Calculated properties

At the hybrid DFT (HSE06) level, Li2TlPSe4 [I-42m] shows a theoretical E_g^dir of 2.28 eV, a theoretical electronic band gap E_g with SOC included of 2.04 eV and a theoretical min. direct gap (incl. SOC) of 2.19 eV.
According to r2SCAN+rVV10, Pm-3m LiTl(111) on R-3c Ga2O3(0001) has a shortest nearest-neighbor distance across the interface of 1.93 Å and an interface dipole Δ of -1.66 eV.
According to revPBE, Sr2Si5N8 [Pmn21] has a ΔE_f of -1.01 eV per atom.
According to r2SCAN with HSE06 band edges, a Ni substitutional on Hg (Ni(Hg)) in BeHgS2 [#122] (remark: further charges may be stable) has a PL band width W(300 K) for hole capture by the -1 state of 0.34 eV.
According to r2SCAN+rVV10, MgY3Ca3Te8 [#166] has an EFG V_zz (Mg) of -0.09 ×10²¹ V/m², a (V_xx − V_yy)/V_zz at the Mg site of 0.00, a Mg quadrupolar coupling constant C_Q (absolute value) of 0.422 MHz and a highest nuclear quadrupole resonance frequency of magnesium of 0.127 MHz.
According to r2SCAN+D3(BJ), InAuTe2 [#1] has a max. Γ phonon freq. (computed cell) of 179.1 cm-1.
At the DFT (r2SCAN) level, RhMoZrHf [#99] (at 9 GPa) shows a lowest optical phonon frequency at Γ (imaginary shown as negative) of 99.58 cm-1.
According to hybrid DFT (HSE06), Al11MnLaO19 [#186] has a largest sphere-integrated Mn moment magnitude of 3.95 μB.